Simulation summary

| formula | symmetry | method | compression modulus [GPa] |
|---|---|---|---|
| V$_3$Ru$_5$ | Cmmm, No. 65 | r²SCAN | 282 |
| Sr$_2$VO$_4$Cl | Pbcm, No. 57 | r²SCAN | 55 |